Q: What does r²SCAN+rVV10 give for BiCuIn4Se8 in R3m?
A: The mean Bi Bader volume is 22.5 Å3, the mean Cu Bader volume is 16.7 Å3, the mean In Bader volume is 18.1 Å3 and the mean Se Bader volume is 31.6 Å3.

Task: estimate the r²SCAN shifted to the HSE06 gap result for monoclinic Li2Sc2ZrS6 in C2/m.
Answer: RI (λ = 589 nm, ⊥ ab plane) 2.55, refractive index along the a axis at 589 nm 2.86 and refractive index n along [010] at λ = 589 nm 2.88

Task: estimate the r²SCAN+rVV10 shifted to the HSE06 gap result for rhombohedral Na4U3S8 in R-3m.
Answer: calculated blueshift of the absorption onset from the bandgap 0.09 eV, direct absorption edge (α = 10 μm⁻¹) 2.47 eV, α_direct at λ = 589 nm 0.00 per μm and limiting efficiency of a 0.5-micrometre-thick solar cell based on the direct absorption spectrum 14.3 %

Q: What does DFT (r2SCAN) give for Ca6Co(CN2)2N3 in P21212?
A: The bulk modulus is 62 GPa.

Task: estimate the r²SCAN+rVV10 result for Fm-3m TiN(100) on I4/mmm Ba4Sb2O(001).
Answer: minimum distance across the interface d_min 2.82 angstrom and interfacial dipole energy 0.47 eV

Task: estimate the HSEsol result for monoclinic lanthanum tantalate in C2/c.
Answer: calculated bandgap energy 5.58 eV

Q: What does DFT (r2SCAN) give for rhombohedral Er4YAl15 in R-3m?
A: The Re(ε) at 633 nm is -1.0 and the imaginary part of the relative permittivity at 633 nm is 33.

Task: estimate the BEEF-vdW result for monoclinic LaIn2BiTe4 in P2/m (+3.6% biaxial strain in the (001) plane) (remark: doubtful: differences from other cells or methods may come from unequal k-meshes, smearings or other settings).
Answer: softest optical mode frequency at q = 0 (negative if unstable) -27.96 cm⁻¹

Q: What does DFT (r2SCAN) give for Zr3Ru in P4/mmm?
A: The plasma frequency ωp is 4.77 eV, the vF,rms is 4.52 ×10⁵ m/s, the resistivity–mean free path product (ρλ) is 10.3 ×10⁻¹⁶ Ω m², the lowest free-carrier plasma energy is 3.87 eV, the largest principal value of ωp is 5.16 eV and the figure of merit ρλ along the optimal transport axis is 8.77 ×10⁻¹⁶ Ω m².

Task: estimate the DFT (r2SCAN) result for Na2S2O3 in P21/c.
Answer: elastic stiffness constant C11 52.0 GPa, elastic stiffness constant C12 23.1 GPa, elastic stiffness constant C13 16.7 GPa, elastic stiffness constant C22 49.0 GPa, elastic stiffness constant C23 20.7 GPa and elastic stiffness constant C33 50.8 GPa

Task: estimate the DFT (r2SCAN) result for tetragonal Pd4Pt5Al4 in I4/m.
Answer: L* 82, redness (a*) 0.00, CIELAB b* 4 and CIELAB chroma C* 4

Task: estimate the r²SCAN with spin–orbit coupling result for conduction electrons in microcline (KAlSi3O8).
Answer: thermopower at 600 K for a doping level of 1e+18 cm⁻³ -496 uV/K, thermopower at 600 K for a doping level of 1e+19 cm⁻³ -300 uV/K and thermopower at 600 K for a doping level of 1e+20 cm⁻³ -125 uV/K

Q: What does DFT (r2SCAN) give for tetragonal CuAu4Zn4 in I4/mmm?
A: The mean Cu Bader volume is 12.1 Å3, the mean Au Bader volume is 19.4 Å3 and the mean Zn Bader volume is 11.8 Å3.

Q: What does DFT (r2SCAN) give for trigonal Sr2PdSn6 in P-3m1?
A: The product of resistivity and electron mean free path along the least favourable axis is 28.1 ×10⁻¹⁶ Ω m².

Task: estimate the hybrid DFT (HSE06) result for Be5Si2N6 in Cm (no spin).
Answer: volume 7.7 A^3/atom

Task: estimate the DFT (r2SCAN) result for rhombohedral InScZnO4 in R3m (+1% biaxial strain in the (0001) plane).
Answer: energy relative to the unstrained structure 2.387 meV/atom and average in-plane normal stress (+ tensile, − compressive) 3.154 GPa